Calculated properties

r²SCAN run on Sc2TiRu5Si2 [P4/mbm] finished: E_hull = 37 meV atom⁻¹, cohesive energy of the solid = 6.12 eV/atom, N(E_F) = 0.73 per eV per atom, band-structure Sommerfeld coefficient γ_band = 17.1 mJ/(mol K²), D_calc = 7.76 g/cc
r²SCAN run on Os [P63/mmc] finished: E_hull = 0.0 meV atom⁻¹, cohesive energy of the solid = 8.12 eV/atom, N(E_F) = 0.58 per eV per atom, band-structure Sommerfeld coefficient γ_band = 1.37 mJ/(mol K²), D_calc = 22.54 g/cc [measured: cohesive energy 787 kJ/mol (sublimation enthalpy at 298 K), Sommerfeld coefficient 2.35 mJ/(mol K²) (hcp), density 22.5 g/cm³ (hexagonal)]
r²SCAN run on Zr5Bi3P [P6_3/mcm] finished: E_hull = 27 meV atom⁻¹, cohesive energy of the solid = 5.02 eV/atom, N(E_F) = 0.74 per eV per atom, band-structure Sommerfeld coefficient γ_band = 15.57 mJ/(mol K²), D_calc = 9.23 g/cc, E_form (SOC) = -0.693 eV/atom
r²SCAN run on YHfZn17 [R3m] finished: E_hull = 12 meV atom⁻¹, cohesive energy of the solid = 2.07 eV/atom, N(E_F) = 0.18 per eV per atom, band-structure Sommerfeld coefficient γ_band = 8.2 mJ/(mol K²), D_calc = 8.04 g/cc, E_form (SOC) = -0.202 eV/atom
r²SCAN run on HfCu2Ag [Fm-3m] finished: E_hull = 104 meV atom⁻¹, cohesive energy of the solid = 4.29 eV/atom, N(E_F) = 0.55 per eV per atom, band-structure Sommerfeld coefficient γ_band = 5.16 mJ/(mol K²), D_calc = 11.35 g/cc, E_form (SOC) = -0.039 eV/atom
r²SCAN run on Ba2GaSi [P21/m] finished: E_hull = 24 meV atom⁻¹, cohesive energy of the solid = 3.39 eV/atom, N(E_F) = 0.51 per eV per atom, band-structure Sommerfeld coefficient γ_band = 4.76 mJ/(mol K²), D_calc = 4.58 g/cc
r2SCAN+U run on Ag2CuNiO4 [P2/m] finished: E_hull = 2 meV atom⁻¹, N(E_F) = 0.27 per eV per atom, band-structure Sommerfeld coefficient γ_band = 5.12 mJ/(mol K²), D_calc = 7.19 g/cc
r²SCAN run on Fe3Zn4 [P6_3/m] finished: E_hull = 33 meV atom⁻¹, cohesive energy of the solid = 2.83 eV/atom, N(E_F) = 0.35 per eV per atom, band-structure Sommerfeld coefficient γ_band = 5.88 mJ/(mol K²), D_calc = 7.96 g/cc